{"formula": "Ba", "sg": "Cmcm", "xc": "DFT-LDA", "volume of the conventional unit cell [Å³]": 216.5, "number of atoms in the cell": 4, "volume per atom [Å³]": 54.12}
{"formula": "Nb9Se", "sg": "Cmcm", "xc": "r2SCAN+rVV10", "volume of the conventional unit cell (40 atoms) [Å³]": 712.4}
{"formula": "IrZrSi", "sg": "Pnma, no. 62", "xc": "r2SCAN meta-GGA", "volume of the conventional unit cell [Å³]": 192.5, "number of atoms in the cell": 12, "volume per atom [Å³]": 16.04}
{"formula": "TiSi2C2Sn", "sg": "P3m1, no. 156", "xc": "SevenNet-l3i5 (machine-learned potential)", "volume of the conventional unit cell (6 atoms) [Å³]": 91.96}
{"formula": "Ti2BaAs2O", "sg": "P4/mmm, no. 123", "xc": "r2SCAN meta-GGA", "volume of the conventional unit cell [Å³]": 121.0, "number of atoms in the cell": 6}
{"formula": "SrAs2SeS3", "sg": "P1, no. 1", "xc": "r2SCAN meta-GGA", "volume of the conventional unit cell [Å³]": 194.8, "number of formula units Z": 1}
{"formula": "AuRaOF", "sg": "P4/nmm, no. 129", "xc": "DFT (PBEsol)", "volume of the conventional unit cell (8 atoms) [Å³]": 142.3, "volume per atom [Å³]": 17.79}
{"formula": "InOF", "sg": "Fddd", "xc": "r2SCAN meta-GGA", "volume of the conventional unit cell (48 atoms) [Å³]": 605.8}
{"formula": "C2BiO3", "sg": "C2/m, no. 12", "xc": "rVV10", "volume of the conventional unit cell (Z = 4) [Å³]": 339.5}
{"formula": "Sr2CaAs2O8", "sg": "R-3m", "xc": "r2SCAN meta-GGA", "volume of the conventional unit cell (hexagonal axes) [Å³]": 532.2, "number of formula units Z": 3}
{"formula": "AuLuPF", "sg": "R3m, no. 160", "xc": "PET-MAD-S 1.6 (machine-learned potential)", "volume of the conventional unit cell (hexagonal axes, Z = 3) [Å³]": 196.3, "volume per atom [Å³]": 16.36}
{"formula": "ZrBaN2", "sg": "P4/nmm, no. 129", "xc": "optB86b-vdW", "volume of the conventional unit cell [Å³]": 144.6, "number of atoms in the cell": 8, "volume per atom [Å³]": 18.07}
{"formula": "PtRh6Ni", "sg": "C2/m, no. 12", "xc": "r2SCAN meta-GGA", "volume of the conventional unit cell (Z = 2) [Å³]": 217.8}
{"formula": "Zr8Co2CuNi", "sg": "P422", "xc": "HSE03", "volume of the conventional unit cell [Å³]": 220.7, "number of atoms in the cell": 12}
{"formula": "Ti3Sr2O8", "sg": "C2/m, no. 12", "xc": "HSEsol", "volume of the conventional unit cell (Z = 2) [Å³]": 335.7, "volume per atom [Å³]": 12.91}
{"formula": "Al2GaInP4", "sg": "Cm, no. 8", "xc": "HSE06 hybrid DFT", "volume of the conventional unit cell [Å³]": 346.9, "number of atoms in the cell": 16, "volume per atom [Å³]": 21.68}
{"formula": "δ-SnAu", "xc": "optB86b-vdW", "volume of the conventional unit cell (Z = 2) [Å³]": 92.67}
{"formula": "Mo2SSeTe2", "sg": "P3m1, no. 156", "xc": "BEEF-vdW", "volume of the conventional unit cell [Å³]": 142.6, "number of formula units Z": 1}
{"formula": "BiScO3", "sg": "Pnma", "xc": "SevenNet-l3i5 (machine-learned potential)", "volume of the conventional unit cell (Z = 4) [Å³]": 267.0}
{"formula": "Mg2SrSb2", "sg": "P-3m1, no. 164", "xc": "DFT (PBE)", "volume of the conventional unit cell [Å³]": 154.1, "number of atoms in the cell": 5}
{"formula": "ZrGe2O6", "sg": "C222, no. 21", "xc": "rigid-ion Morse (force field)", "volume of the conventional unit cell (18 atoms) [Å³]": 364.1}
{"formula": "SnFeCo2", "sg": "Pmn21, no. 31", "xc": "r2SCAN meta-GGA", "volume of the conventional unit cell [Å³]": 109.0, "number of atoms in the cell": 8}
{"formula": "AlAgSr", "sg": "Imm2, no. 44", "xc": "r2SCAN meta-GGA", "volume of the conventional unit cell (12 atoms) [Å³]": 301.8}
{"formula": "Y3PS2", "sg": "C2/c, no. 15", "xc": "r2SCAN meta-GGA", "volume of the conventional unit cell (Z = 4) [Å³]": 521.3}
{"formula": "Hf2GeN", "sg": "P63/mmc, no. 194", "xc": "TM", "volume of the conventional unit cell (Z = 2) [Å³]": 119.5}
{"formula": "InZnTiHf", "sg": "P4mm, no. 99", "xc": "TPSS", "volume of the conventional unit cell [Å³]": 72.19, "number of atoms in the cell": 4}
{"formula": "CoHf4P", "sg": "I422, no. 97", "xc": "PET-OMat-S (machine-learned potential)", "volume of the conventional unit cell (12 atoms) [Å³]": 215.0}
{"formula": "Co4N", "sg": "Pm-3m", "xc": "r2SCAN+rVV10", "volume of the conventional unit cell [Å³]": 50.42, "number of atoms in the cell": 5}
{"formula": "Mo3N4", "sg": "P-31m, no. 162", "xc": "r2SCAN meta-GGA", "volume of the conventional unit cell (Z = 3) [Å³]": 223.0}
{"formula": "Bi2S3", "sg": "R-3c, no. 167", "xc": "PET-OMat-S+D3(BJ) (machine-learned potential)", "volume of the conventional unit cell (hexagonal axes) [Å³]": 814.3, "number of formula units Z": 6}
{"formula": "Zn5S3F4", "sg": "C2221, no. 20", "xc": "r2SCAN+rVV10", "volume of the conventional unit cell [Å³]": 723.8, "number of formula units Z": 4, "volume per atom [Å³]": 15.08}
{"formula": "Al3In2As4Sb", "sg": "Imm2, no. 44", "xc": "HSE06 hybrid DFT", "volume of the conventional unit cell (20 atoms) [Å³]": 524.3}